Mg2Ni10As3P in No. 5, under biaxial strain of +1.5% in the (010) plane | r²SCAN | longest Ni bond length in the first coordination shell: 2.744 angstrom | strain perpendicular to the (010) plane: -1.650 %